C<sub>5</sub>H<sub>4</sub>OS<sub>3</sub> (space group P2<sub>1</sub>/c)
functional: r2SCAN+rVV10
hole mass (at 4° from a): 11 m_e
hole mass (along b): 24 m_e
hole mass (at 4° from the normal to the ab plane): 45 m_e

HfNb2C2 (space group Immm)
functional: r2SCAN
interband ε2 (0.5 eV): 43
interband ε2 (0.75 eV): 24
interband ε2 (1 eV): 23
interband ε2 (1.25 eV): 20
interband ε2 (1.5 eV): 18
interband ε2 (2 eV): 17

Ta<sub>5</sub>Se<sub>2</sub> (space group I4/mmm)
functional: r2SCAN+rVV10
electrons per atom (filled shells, Ta 5d): 4.0
band centre from the Fermi level (filled shells, Ta 5d): -2.35 eV
electrons per atom (filled shells, Se 4p): 4.4
band centre from the Fermi level (filled shells, Se 4p): -5.00 eV

In<sub>2</sub>GeBi<sub>2</sub> (space group C2/m), at the lattice parameters of In<sub>2</sub>SnBi<sub>2</sub>
functional: PBEsol
lowest optical phonon at the zone centre (negative if imaginary): 18.82 cm⁻¹

Sr2GdBiO6 (space group P21/c)
functional: r2SCAN
rms displacement at 298 K (Sr, a): 0.088 Å
rms displacement at 298 K (Sr, b): 0.086 Å
rms displacement at 298 K (Sr, c): 0.091 Å
rms displacement at 298 K (Gd, a): 0.066 Å
rms displacement at 298 K (Gd, b): 0.065 Å
rms displacement at 298 K (Gd, c): 0.067 Å

InGa<sub>4</sub>As<sub>5</sub> (space group R3m)
functional: r2SCAN
lowest optical phonon at the zone centre (negative if imaginary): 39.39 cm⁻¹

Sc<sub>9</sub>Ni<sub>5</sub>Ge<sub>8</sub> (space group Immm)
functional: r2SCAN
absorption of a small sphere in water (400 to 700 nm): 16 μm²/μm³
absorption of a small sphere in water (700 to 1350 nm): 5.6 μm²/μm³

BaAgScSe<sub>2</sub>S (space group Cmcm)
functional: r2SCAN
elastic constant (C11): 104 GPa
elastic constant (C12): 33.7 GPa
elastic constant (C13): 32.9 GPa
elastic constant (C22): 83.4 GPa
elastic constant (C23): 33.7 GPa
elastic constant (C33): 105 GPa

InP/In0.6875Ga0.3125As0.5625P0.4375 on InP(001)
functional: HSE06 with spin–orbit coupling
electron barrier from the first layer into the second: -0.201 eV
hole barrier from the first layer into the second: -0.299 eV
theoretical first layer's gap: 1.384 eV
theoretical second layer's gap: 0.884 eV

ErPtCu<sub>4</sub> (space group R3m)
functional: r2SCAN
density: 11.56 g/cm³
energy above competing phases: 44 meV/atom
states at Fermi level: 0.52 per eV per atom

Pd8ZnAl2 (space group Immm)
functional: r2SCAN
absorption of a small sphere in water (400 to 700 nm): 17 μm²/μm³
absorption of a small sphere in water (700 to 1350 nm): 5.0 μm²/μm³

PuIn2 (space group P6/mmm)
functional: r2SCAN+SOC
remark: not the ground state
magnetic moment: 1.86 μB/atom

K2Pa2S5 (space group Cmce)
functional: r2SCAN+rVV10
electrons per atom (filled shells, K 3p): 6.0
band centre from the valence band top (filled shells, K 3p): -14.87 eV
electrons per atom (filled shells, Pa 6d): 2.5
electrons per atom (filled shells, Pa 5f): 1.7
band centre from the valence band top (filled shells, Pa 5f): -1.89 eV
electrons per atom (filled shells, S 3p): 4.6

RbCoInCl<sub>6</sub> (space group C2)
functional: r2SCAN+U+rVV10
energy above hull: 21 meV/atom
density: 3.02 g/cm³

Ba<sub>4</sub>Zn<sub>3</sub>F<sub>14</sub> (space group P-62m)
functional: r2SCAN
formation energy: -3.50 eV/atom

Sr<sub>2</sub>Ni<sub>3</sub>PtSb<sub>4</sub> (space group P-4m2)
functional: r2SCAN
unscreened plasma energy of free electrons: 4.04 eV
least unscreened plasma energy over polarisations: 2.91 eV
lowest plasmon: 14.16 eV
plasmonic quality −ε1/ε2 at 633 nm: 0.28
sunlight absorbed by an opaque piece: 44 %
daylight through a 10 nm film: 44 %

Mo<sub>2</sub>Si<sub>2</sub>O<sub>7</sub> (space group Fdd2)
functional: r2SCAN+U
theoretical least direct gap: 3.68 eV

Nb3SeBr7 (space group P3m1), at 600 K
functional: r2SCAN+rVV10
cubic forces at classical thermal displacements percent of harmonic: 22
four phonon percent of heat carrying phonons scattering: 8
tunnelling percent of conductivity: 6

TlBi<sub>2</sub>Cl<sub>7</sub> (100) (space group P-1), terminated by Cl over Tl and Cl
functional: r2SCAN+rVV10
theoretical gap at face: 3.28 eV

wurtzite ZnO, point defect Zn<sub>i</sub>, under the most favorable growth conditions for the defect
functional: r2SCAN with HSE06 band edges
remark: further charges may be stable
formation energy with Fermi level at valence band top (charge +2): -1.72 eV
formation energy with Fermi level at valence band top (charge 0): 3.17 eV

Sr<sub>2</sub>AuHg (space group Fm-3m)
functional: r2SCAN+rVV10
formation energy: -0.63 eV/atom

Sr2GaTaO6 (space group I4/m), Ta on Ga's site
functional: r2SCAN with HSE06 band edges
remark: further charges may be stable
transition level above valence band (+2/+1): 4.60 eV
transition level below conduction band (+2/+1): 1.06 eV
transition level above valence band (+1/0): 4.74 eV
transition level below conduction band (+1/0): 0.92 eV
transition level above valence band (0/-1): 4.91 eV
transition level below conduction band (0/-1): 0.75 eV

GdMo<sub>16</sub>O<sub>44</sub> (space group P1)
functional: r2SCAN+U
electrons per atom (filled shells, O 2p): 4.8
band centre from the valence band top (filled shells, O 2p): -4.45 eV

InHgBi2As2 (space group Pm), on the lattice of CdHgBi2As2
functional: r2SCAN
remark: doubtful: this method may have relaxed the cell to another structure than the given one
lowest optical phonon at the zone centre (negative if imaginary): 36.83 cm⁻¹

ScCuAs2 (space group No. 129)
functional: r2SCAN
unscreened plasma energy of free electrons: 5.15 eV
least unscreened plasma energy over polarisations: 1.61 eV
lowest plasmon: 17.71 eV
sunlight absorbed by an opaque piece: 43 %
daylight through a 10 nm film: 25 %
width of hyperbolic range: 0.55 eV

amorphous As21Ge5Te74
functional: r2SCAN+rVV10
remark: a learned potential made the glass; this method failed its lab check; its conductivities tend to be low
Allen-Feldman thermal conductivity (600 K): 0.129 W/(m K)

Lu2MgHfO6 (space group P21/c)
functional: r2SCANh
theoretical least direct gap: 4.63 eV
theoretical band gap with spin-orbit coupling: 4.27 eV
density: 9.53 g/cm³
energy above competing phases: 82 meV/atom

Y4Ag3Sn (space group I4/mmm)
functional: r2SCAN
electrons per atom (filled shells, Sn 5p): 3.3
band centre from the Fermi level (filled shells, Sn 5p): -2.38 eV

LaOCl on MoS2
functional: r2SCAN+rVV10 with HSE06 band edges
remark: this method failed a lab check: barrier for holes
hole barrier from the lower sheet into the upper: 1.82 eV

W<sub>3</sub>MoSe<sub>8</sub> (space group P-6m2), p-type transport
functional: HSE06 with spin–orbit coupling
Seebeck coefficient at 900 K (doping 1e+18 per cm³): 656 μV/K
Seebeck coefficient at 900 K (doping 1e+19 per cm³): 463 μV/K
Seebeck coefficient at 900 K (doping 1e+20 per cm³): 266 μV/K
Seebeck coefficient at 900 K (doping 1e+21 per cm³): 92 μV/K

wurtzite-kesterite Ag<sub>2</sub>ZnSiS<sub>4</sub>
functional: r2SCAN
remark: without LO-TO splitting
highest zone-center phonon: 516 cm-1

Y<sub>2</sub>MgPd<sub>2</sub> (space group Immm)
functional: r2SCAN
nearest neighbours (Pd–Pd): 2.72 Å
nearest neighbours (Mg–Pd): 2.73 Å
nearest neighbours (Y–Pd): 2.94 Å